Simulation summary

DD-RSH-CAM gives a magnesium-on-gallium substitution (Mg_Ga) in wolframite-type TaGaO4 an ε(+1/0) − Ev of 1.61 eV, an Ec − ε(+1/0) of 4.74 eV, an ε(0/-1) − Ev of 1.71 eV and an Ec − ε(0/-1) of 4.64 eV.

HSE06 gives the oxygen vacancy (V_O) in NbLa3O4Se2F2 (Pnma, No. 62) (multiplicity 4, Wyckoff letter c, fractional position 0.28, 0.25, 0.4) (remark: further charges may be stable; By its imaginary polar vibration the perfect crystal would distort at 0 K, and these numbers are for the undistorted form) an ε(+2/+1) − Ev of 1.56 eV, an Ec − ε(+2/+1) of 1.10 eV, an ε(+1/0) − Ev of 1.95 eV and an Ec − ε(+1/0) of 0.72 eV.

DD-RSH-CAM predicts that the hydrogen interstitial (H_i) in WSr3O6 (P21/c, No. 14) (remark: further charges may be stable) has an ε(+1/0) − Ev of 4.84 eV, an Ec − ε(+1/0) of 1.11 eV, an ε(0/-1) − Ev of 5.74 eV and an Ec − ε(0/-1) of 0.22 eV.

r2SCAN with HSE06 band edges gives the boron vacancy (V_B) in orthorhombic MgB12C2 (Wyckoff site 8h, x = 0, y = 0.09, z = 0.68) an ε(0/-1) − Ev of 1.84 eV, an Ec − ε(0/-1) of 1.10 eV, an ε(-1/-2) − Ev of 2.53 eV and an Ec − ε(-1/-2) of 0.41 eV.

HSE06 gives the hydrogen interstitial (H_i) in BaGeOF4 (Pbcm, No. 57) an ε(+1/-1) − Ev of 4.52 eV and an Ec − ε(+1/-1) of 1.76 eV.

r2SCAN+rVV10 with HSE06 band edges gives a fluorine-on-selenium substitution (F_Se) in As2SeS2 (P21/c, No. 14) an ε(+1/0) − Ev of 1.02 eV, an Ec − ε(+1/0) of 0.78 eV, an ε(0/-1) − Ev of 1.28 eV and an Ec − ε(0/-1) of 0.51 eV.

r2SCAN+rVV10 with HSE06 band edges gives the hydrogen interstitial (H_i) in In2Ba3P4 (C2/c, No. 15) an ε(+1/-1) − Ev of 0.71 eV and an Ec − ε(+1/-1) of 1.11 eV.

HSE06 gives Hf on Y's site in Y2Hf2O5Se2 (I4/mmm) (remark: further charges may be stable) an ε(+1/0) − Ev of 2.66 eV and an Ec − ε(+1/0) of 0.44 eV.

HSE06 gives a sulfur-on-phosphorus substitution (S_P) in InSiP3 (Pnma, No. 62) (multiplicity 4, Wyckoff letter c, fractional position 0.13, 0.25, 0.1) an ε(+1/0) − Ev of 0.49 eV and an Ec − ε(+1/0) of 0.01 eV.

r2SCAN with HSE06 band edges predicts that a fluorine-on-oxygen substitution (F_O) in Ga2Sr3O6 (I4/mmm, No. 139) (on the 8g position, fractional coordinates 0, 0.5, 0.08) has an ε(+1/0) − Ev of 2.83 eV and an Ec − ε(+1/0) of 0.02 eV.

DD-RSH-CAM predicts that interstitial H in Li2Ti6O13 (C2/m) has an ε(+1/0) − Ev of 4.41 eV and an Ec − ε(+1/0) of 1.71 eV.

HSE06 gives Te on P's site in AgIn3P2Te2 (P-4m2) an ε(+1/0) − Ev of 0.72 eV and an Ec − ε(+1/0) of 0.00 eV.